Within r2SCAN+rVV10 with HSE06 band edges, a selenium-on-cadmium antisite in ordered CdTe0.75Se0.25 (space group P-43m, #215) is found to have a transition level above valence band (+1/0) of 0.19 eV, a transition level below conduction band (+1/0) of 1.25 eV, a transition level above valence band (0/-2) of 1.35 eV and a transition level below conduction band (0/-2) of 0.09 eV.